Compound & Space group & Theory & Result \\
\hline
Ba1 Bi1 Cu1 F7 & No. 1 & DFT (r2SCAN) & unit-cell volume (20 atoms) 290.2 Å³; volume per atom 14.51 Å³ \\
Ag4SiGeTe6 & Cm & DFT-PBEsol & unit-cell volume 717.7 Å³; number of atoms in the cell 24 \\
Li2 Nb3 S6 & No. 160 & DFT (r2SCAN) & unit-cell volume (hexagonal axes) 564.6 Å³; number of formula units Z 3; volume per atom 17.11 Å³ \\
Al2 Ga6 Hf1 & No. 191 & r2SCAN-L & unit-cell volume (9 atoms) 154.3 Å³ \\
Fe5 Zr1 & No. 216 & DFT (r2SCAN) & unit-cell volume 325.7 Å³; number of atoms in the cell 24; volume per atom 13.57 Å³ \\
FrRaCrF5 & I4/mmm & r2SCAN+U+rVV10 & unit-cell volume 659.2 Å³; number of atoms in the cell 32 \\
Al1 As2 B1 & No. 160 & DFT (r2SCAN) & unit-cell volume (hexagonal axes) 219.6 Å³; number of atoms in the cell 12; volume per atom 18.30 Å³ \\
FeIr4Ni4 & I4/mmm & DFT-PBEsol & unit-cell volume 220.6 Å³; number of atoms in the cell 18 \\
Fe1 Hf1 O6 Sr2 & No. 120 & PBE+U & unit-cell volume (Z = 4) 518.4 Å³; volume per atom 12.96 Å³ \\
P1 Pt6 Y2 & No. 166 & DFT (r2SCAN) & unit-cell volume (hexagonal axes, Z = 3) 470.0 Å³ \\
Bi1 Li1 Rb2 & No. 63 & SG4 & unit-cell volume (Z = 4) 648.6 Å³ \\
Na1 O4 Rh3 & No. 223 & DFT-PBE & unit-cell volume (Z = 2) 181.6 Å³; volume per atom 11.35 Å³ \\